DFT results

crystal & space group & system & functional & remark & result \\
\hline
Sr₃Sc₃Ge₂NbO₁₄ & P321 & - & r²SCAN & doubtful & conduction-band effective mass 7.86 mₑ \\
Y₂Pd₁₅Ag₂ & R3̄m & - & r²SCAN & - & closest Pd–Pd contact distance 2.58 Å; closest Ag–Ag contact distance 2.67 Å; NN Y–Pd separation 3.10 Å \\
YNb2Ru5B2 & Cmmm & - & r²SCAN & - & B 2p PDOS per atom integrated over occupied states 2.4; occupied B 2p band center relative to the Fermi level -4.02 eV \\
wurtzite GaN & P63mc & As on N's site next to Mg on Ga's site & HSE & As_N–Mg_Ga can rearrange into a lower defect; shallow levels aren't counted & lowest stable q -1 e \\
Al₀.₆₆La₀.₂₂Y₀.₁₂O₁.₅ glass & - & - & r²SCAN+rVV10 & a learned potential made the glass; this method failed its lab check; its conductivities tend to be low & diffuson thermal conductivity (Allen-Feldman) at 300 K 0.902 W/(m·K); thermal diffusivity (300 K) 0.404 mm²/s \\
GdOsB4 & Pbam & - & r²SCAN & - & absolute value of the spin moment μ_S at the Gd site (SOC included) 6.90 μ_B \\
Rb₂HoYO₄ & P3̄m1 & - & r²SCAN & 4f levels left out & distance to the convex hull 1 meV atom⁻¹; theoretical density 6.00 g/cm³ \\
Ag₃TcBr₂Cl₆ & C2/m & - & HSE & - & calculated band-gap energy 0.00 eV \\
AgBSeS & Cc & - & r²SCAN & - & net magnetization 0.00 Bohr magnetons per atom \\
BiAuO₃ & Pbcm & - & r²SCAN shifted to the HSE06 gap & - & long-wavelength limit of the optical refractive index n_∞ 2.53; optical permittivity ε_opt 6.42; index of refraction at 589 nm 2.73; double refraction at long wavelengths 0.318; optical birefringence at 589 nm 0.452; E_onset (direct absorption, α = 1/μm) 2.26 eV \\
LaAu3Al3 & Pmmn & - & r²SCAN & - & reflectivity at 450 nm 50 %; reflectivity at 550 nm 50 %; reflectivity at 633 nm 56 %; reflectivity at 650 nm 57 % \\
WMo₂Cr & F4̄3m & -2.25% biaxial strain in the (001) plane, other dimensions held & BEEF-vdW & - & lowest zone-center optical phonon frequency (negative if imaginary) 187.8 1/cm \\